Calculated properties

r²SCAN+rVV10 predicts that Hf2CCl2 (P-3m1) has a cell volume V (5 atoms) of 88.55 Å³.